According to PBE+D3, (H3O)Cl5 (Cm) has a magnetic moment per formula unit of 0.00 μB.

At the r²SCAN+U level, CsPuVCl$_{6}$ (P312) shows a magnetic moment per formula unit of 0.00 μB.

At the r²SCAN level, MnRhPtIn (I$\bar{4}$m2) shows a magnetic moment per formula unit of 0.00 μB.

At the r²SCAN+rVV10 level, KBr$_{2}$F$_{8}$ (C2/m) shows a magnetic moment per formula unit of 0.00 μB.

According to vdW-DF-cx, LaCoBC (P4/nmm) has a magnetic moment per formula unit of 0.36 μB.

According to HSE06, LaB$_{3}$O$_{6}$ (lanthanum metaborate) (C2) has a magnetic moment per formula unit of 0.00 μB.

According to HSE06, Cs$_{2}$Pt$_{3}$O$_{4}$ (Fmmm) has a magnetic moment per formula unit of 0.00 μB.

At the r²SCAN+rVV10 level, ZnPdO$_{3}$ (R$\bar{3}$) shows a magnetic moment per formula unit of 0.00 μB.

According to rVV10, zircon-type ytterbium(III) phosphate has a magnetic moment per formula unit of 1.00 μB.

At the vdW-DF3-opt2 level, TiCoSn (F$\bar{4}$3m) shows a magnetic moment per formula unit of 0.00 μB.

According to r²SCAN+rVV10, Sr3MoO5 (P4/mmm) has a magnetic moment per formula unit of 0.00 μB.

According to r²SCAN+rVV10, Sr$_{5}$Pt$_{9}$P$_{7}$ (P$\bar{6}$) has a magnetic moment per formula unit of 0.00 μB.

According to r²SCAN, Ge$_{5}$SeS$_{4}$ (C2/m) has a magnetic moment per formula unit of 0.00 μB.

At the PBEsol level, C15 HfCo$_{2}$ (Fd$\bar{3}$m) shows a magnetic moment per formula unit of 0.28 μB.

At the HSE06 level, half-Heusler MnPtSn shows a magnetic moment per formula unit of 4.21 μB.

According to r²SCAN+rVV10, Ba$_{3}$BiO (Pm$\bar{3}$m) has a magnetic moment per formula unit of 0.00 μB.

According to r²SCAN, TaNi$_{2}$Pt$_{5}$ (Pbam) has a magnetic moment per formula unit of 0.00 μB.

At the r²SCAN level, YGeO3 (C2/m) shows a magnetic moment per formula unit of 0.00 μB.

According to TPSS, FeCo$_{2}$Pt$_{2}$ (I4/mmm) (remark: another spin order may be lower) has a magnetic moment per formula unit of 7.10 μB.

At the rVV10 level, MnV$_{3}$Se$_{8}$ (P$\bar{3}$m1) (remark: another spin order may be lower) shows a magnetic moment per formula unit of 6.18 μB.

According to r²SCAN, rhombohedral sodium metaniobate (R3c) has a magnetic moment per formula unit of 0.00 μB.

According to r²SCAN+U, Mn2Mo3O8 (P63mc) has a magnetic moment per formula unit of 0.00 μB.

According to r²SCAN+rVV10, Hg2AlBr2Cl3 (P21) has a magnetic moment per formula unit of 0.00 μB.

At the LDA level, Co$_{5}$Ni (P2/m) (remark: another spin order may be lower) shows a magnetic moment per formula unit of 8.41 μB.